Simulation summary

r2SCAN predicts that Hf4ZnC2As in P-6m2 has a band centre from the Fermi level (filled shells, As 4s) of -11.30 eV, an electrons per atom (filled shells, As 4p) of 3.7 and a band centre from the Fermi level (filled shells, As 4p) of -3.26 eV.
r2SCAN+rVV10 gives CaLaBi₆ in P4/mmm, tetragonal a band centre from the Fermi level (filled shells, Bi 6p) of -2.73 eV.